[DFT (r2SCAN)] Gd2TaNbO8 [P2]: volume of the conventional unit cell = 151.5 Å³, number of formula units Z = 1
[TM] B20 RhSi: volume of the conventional unit cell (8 atoms) = 102.4 Å³
[DFT (r2SCAN)] SrPd5 [P6/mmm]: volume of the conventional unit cell (Z = 1) = 111.3 Å³
[DFT (PBEsol)] Be2SnSiSb2As2 [P1]: volume of the conventional unit cell = 184.0 Å³, number of formula units Z = 1